Computed values

[r²SCAN] VOF3 (space group P4_1): principal EFG component V_zz at the V site = -3.83 ×10²¹ V/m², EFG asymmetry (V) = 0.73, magnitude of e²qQ/h at the V site = 4.81 MHz, position of the highest-frequency peak in the vanadium NQR spectrum = 0.972 MHz, principal EFG component V_zz at the O site = -2.22 ×10²¹ V/m², EFG asymmetry (O) = 0.84
[WC] LaScZn2 (space group P4/mmm): product of resistivity and electron mean free path in the ab plane = 10.18 10⁻¹⁶ Ω m², c-axis resistivity scaling figure of merit (ρ_0λ) = 20.13 10⁻¹⁶ Ω m²
[r²SCAN] RhAgZn2 (space group P4/mmm): stiffness matrix element C11 = 223 GPa, stiffness matrix element C12 = 108 GPa, stiffness matrix element C13 = 133 GPa, stiffness matrix element C33 = 179 GPa, stiffness matrix element C44 = 88.6 GPa, stiffness matrix element C66 = 76.2 GPa
[r²SCAN] SrGdO(BO3) (space group Pnma): average volume per atom = 14.1 Å3/atom
[MACE-MPA-0 (machine-learned potential)] ordered Si1.5Ge1.5N4 (space group R-3m): average volume per atom = 9.2 Å3/atom
[r²SCAN] Mn3Rh (space group Cmcm): modulus of rigidity = 62 GPa, Young's modulus = 158 GPa
[r2SCAN+rVV10] NbTe4I (space group P21/c): occupied I 5p band centre relative to the VBM = -1.57 eV
[r2SCAN with HSE06 band edges] LaYZn2As2O2 (space group P4mm), H interstitial defect (H(i)), in the growth that favours it most: formation energy at the VBM for charge state +1 = 1.19 eV, formation energy at the VBM for charge state -1 = 2.58 eV
[DD-r2SCANH] Si4B4O7N4H2 (space group P-1): computed E_g = 7.98 eV
[r²SCAN] WFe14Si (space group Cmmm): ρλ along the worst axis = 22.0 ×10⁻¹⁶ Ω m², charge-current spin polarization P_j = 34 %
[r²SCAN] Sc8SbTe3 (space group Pm), 121Sb Mössbauer spectrum: average isomer shift relative to InSb = 2.02 mm/s
[r²SCAN] La3BeAlO7(11-20) surface (space group P6_3) (remark: on (11−20), C next to La, H to O): r2SCAN energy of CH4 fragments coadsorbed on neighboring sites = 0.70 eV
[GAM] tetragonal Pt3Al (space group P4/mbm), substitutional Ag on the Al site (AgAl), 1 in 8: D(E) averaged from about 0.4 eV below to about 0.4 eV above E_F = 0.675 states/eV per atom
[r²SCAN] Ca3Ni6PdB2 (space group R-3m): Im ε_inter at ħω = 0.5 eV = 60, Im ε_inter at ħω = 0.75 eV = 65, Im ε_inter at ħω = 1 eV = 46, Im ε_inter at ħω = 1.25 eV = 33, Im ε_inter at ħω = 1.5 eV = 23, Im ε_inter at ħω = 2 eV = 15
[r2SCAN with HSE06 band edges] Li3SmSb2 (space group P-3m1), Sm vacancy (VSm), in the growth that favours it most (remark: further charges may be stable): formation energy at the VBM for charge state 0 = 1.50 eV, formation energy at the VBM for charge state -1 = 1.51 eV, formation energy at the VBM for charge state -2 = 1.53 eV, formation energy at the VBM for charge state -3 = 1.57 eV
[r2SCAN+rVV10] CaYAgTe3 (space group C2/m): average volume per atom = 29.9 Å3/atom
[r2SCAN + spin-orbit coupling] MgHgSe2 (space group R3m), holes (remark: The undoped crystal's own electrons and holes change the coefficient by 10 μV/K or more up to 10¹⁸ per cm³ at 600 K and up to 10¹⁹ at 900 K, and the second set's often at heavier doping and lower temperature too. Those values, of which some even have their sign reversed, hang on the gap, and on giving electrons and holes the same relaxation time. r2SCAN usually makes a gap too narrow. HSE06 gives these bands a gap of 1.00 eV): highest power factor normalised by the relaxation time at 300 K = 7.2 ×10¹⁰ W/(m K² s), highest power factor normalised by the relaxation time at 600 K = 21 ×10¹⁰ W/(m K² s), highest power factor normalised by the relaxation time at 900 K = 38 ×10¹⁰ W/(m K² s)
[dielectric-dependent PBE0] amorphous Si0.9Y0.1O1.95 on GaN (remark: a learned potential made the glass): computed E_g,ins = 8.857 eV
[PBEsol+DMFT] Li2MnBr2Cl2 (space group Cmmm), 1 + 1 superlattice: largest lasting magnetic moment of any d shell in the paramagnetic regime = 4.860 μB, largest instantaneous d-shell magnetic moment = 4.874 μB
[r²SCAN] SrP2O6 (space group P-1): m_e* at 5° from the (010) plane normal = 0.50 m₀, conduction-band effective mass at 8° from [101] = 0.52 m₀, electron effective mass at 17° from the a axis = 0.56 m₀
[r²SCAN] YRh2 (space group P6_3/mmc): 4d-projected electron count per Y site in the occupied bands = 2.0, occupied Y 4d band centre relative to E_F = -2.61 eV, 4d-projected electron count per Rh site in the occupied bands = 8.3, occupied Rh 4d band centre relative to E_F = -2.76 eV
[r2SCAN+U+rVV10] Cu2V2O7 (space group C2): modulus of rigidity = 31 GPa, Young's modulus = 72 GPa
[r2SCAN+rVV10] Rb2NaInI4 (space group P2/m): magnitude of e²qQ/h at the In site = 18.0 MHz, position of the highest-frequency peak in the indium NQR spectrum = 2.87 MHz
[HSE] Ba2CdO3 (space group C2/c): computed E_g = 3.48 eV
[GGA-PBEsol] In4BAs2PSb2 (space group Cm): lowest ω_opt(Γ) (< 0 if imaginary) = 30.67 cm^-1
[PBEsol + spin-orbit coupling] LaPtSi2 (space group Cmcm): ω_p (E ∥ a) = 4.8 eV, plasma energy ħω_p in the b direction = 2.9 eV, ħω_p,c = 4.6 eV
[r²SCAN] Ni4Zn3 (space group R-3): enthalpy of formation = -0.19 eV atom⁻¹
[r²SCAN] AgPdAsO6 (space group P-31c): mean combined spin moment of each Ag atom and the polarization it induces = 1.7 μB
[PBEsol+D3] KAuTeSe2 (space group C2/c): average volume per atom = 26.9 Å3/atom
[r²SCAN] Pb4La4Ti7O24(001) surface (space group Cmce) (remark: perhaps lowered by a distortion): γ_surf = 1.84 J/m^2
[r2SCAN+rVV10 shifted to the HSE06 gap] C20H20N4O18Tb2 (space group P-1): RI at 589 nm (vibration direction 24° from a) = 1.60, refractive index n at 40° from [010] (λ = 589 nm) = 1.85, refractive index at 589 nm at 34° to the c axis = 2.00
[r²SCAN] K2RaTa2O7 (space group I4/mmm): average Bader charge of K = 0.85 e, average Bader charge of Ra = 1.61 e, average Bader charge of Ta = 2.96 e, average Bader charge of O = -1.32 e